Simulation summary

[MACE-MPA-0 (machine-learned potential)] tetragonal Sn2Cd2S3Se [#123]: unit-cell volume (8 atoms) = 189.3 Å³
[HSE06] cubic PtAg3 [#221]: unit-cell volume (4 atoms) = 67.38 Å³, volume per atom = 16.85 Å³
[r2SCAN] trigonal CaCd3Se2Te2 [#156]: unit-cell volume (8 atoms) = 270.8 Å³, volume per atom = 33.85 Å³
[r2SCAN+D4] monoclinic C28H16N2 [#15]: unit-cell volume = 1847 Å³, number of atoms in the cell = 184, volume per atom = 10.04 Å³
[optB88-vdW] tetragonal Nb4N3: unit-cell volume (Z = 2) = 171.1 Å³
[PET-OMAD-S (machine-learned potential)] orthorhombic HfSc5Au8 [#65]: unit-cell volume (28 atoms) = 524.2 Å³
[r2SCAN+rVV10] orthorhombic InSbS3 [#62]: unit-cell volume (20 atoms) = 473.4 Å³
[r2SCAN+rVV10] rhombohedral Y2SbAs [#166]: unit-cell volume (hexagonal axes) = 322.7 Å³, number of formula units Z = 3
[HSE06] zinc-blende MgSe [F-43m]: unit-cell volume (8 atoms) = 211.4 Å³
[r2SCAN+D4] BiRhS [Pca21]: unit-cell volume (12 atoms) = 234.6 Å³
[MACE-MPA-0 (machine-learned potential)] rhombohedral RhCu [#166]: unit-cell volume (hexagonal axes, Z = 3) = 80.00 Å³
[PBEsol] monoclinic Sc6As5Te [#12]: unit-cell volume = 492.7 Å³, number of formula units Z = 2
[SevenNet-l3i5+D3(BJ) (machine-learned potential)] monoclinic NbOI2 [#5]: unit-cell volume = 429.1 Å³, number of atoms in the cell = 16
[r2SCAN] BeGa2O4 [P21/m]: unit-cell volume (14 atoms) = 157.2 Å³
[LDA] cubic Ag2CoSn [#225]: unit-cell volume = 252.0 Å³, number of formula units Z = 4
[r2SCAN] Fe3RuAl12 [Amm2]: unit-cell volume = 502.4 Å³, number of formula units Z = 2
[SCAN+rVV10] monoclinic SiSeS [#4]: unit-cell volume (Z = 4) = 298.8 Å³, volume per atom = 24.90 Å³
[r2SCAN] orthorhombic LaCr2Fe2Al8 [#69]: unit-cell volume = 835.1 Å³, number of atoms in the cell = 52, volume per atom = 16.06 Å³
[r2SCAN] monoclinic MnTa5N3 [#8]: unit-cell volume (18 atoms) = 235.3 Å³
[PBEsol] rhombohedral Sc2SbS [#166]: unit-cell volume (hexagonal axes, 12 atoms) = 245.3 Å³, volume per atom = 20.44 Å³
[r2SCAN] hexagonal Ba3O [#193]: unit-cell volume (8 atoms) = 349.5 Å³
[r2SCAN] orthorhombic AgCdGaTe3 [#20]: unit-cell volume = 770.9 Å³, number of formula units Z = 4, volume per atom = 32.12 Å³
[HSE06] Hf3Ni2Si4 [C2/m]: unit-cell volume (18 atoms) = 268.7 Å³, volume per atom = 14.93 Å³
[GFN1-xTB (tight binding)] cubic Ti3NbC4 [#215]: unit-cell volume (Z = 1) = 95.93 Å³
[LDA] LuTi2InC [P4/mmm]: unit-cell volume = 81.39 Å³, number of formula units Z = 1
[r2SCAN+rVV10] tetragonal La2SnO [#129]: unit-cell volume = 210.6 Å³, number of atoms in the cell = 8, volume per atom = 26.32 Å³
[PET-OMat (a learned potential that was trained on PBE), at its own relaxed structure and not DFT's] PdSn2 [I41/acd]: unit-cell volume = 1080 Å³, number of atoms in the cell = 48, volume per atom = 22.49 Å³
[optB88-vdW] orthorhombic Na6TePo2 [#71]: unit-cell volume = 616.0 Å³, number of formula units Z = 2
[rMS-RPBEl] trigonal Ba2NiPt2 [#164]: unit-cell volume (5 atoms) = 162.9 Å³
[HSE06] Sc3AsS2 [Immm]: unit-cell volume = 221.4 Å³, number of atoms in the cell = 12
[r2SCAN] ScW [P2/c]: unit-cell volume (Z = 24) = 979.7 Å³
[PET-OMat-S (machine-learned potential)] tetragonal EuFCl [#129]: unit-cell volume (6 atoms) = 119.6 Å³